DFT results

1. BaMo2As2 in P4/mbm: r2SCAN heat of formation -0.56 eV/atom
2. Li2PdGa in F-43m, (111) slab: r2SCAN+rVV10 surface energy σ 0.91 J/m²